{"formula": "L10 CuNi", "xc": "r2SCAN, Reuss's bound at 300 K", "r2SCAN-calculated K_Reuss at 300 K [GPa]": 179.0}
{"formula": "AlBe3CuO5", "sg": "P63mc, no. 186", "xc": "r2SCAN, Reuss's bound at 300 K", "r2SCAN-calculated K_Reuss at 300 K [GPa]": 199.0}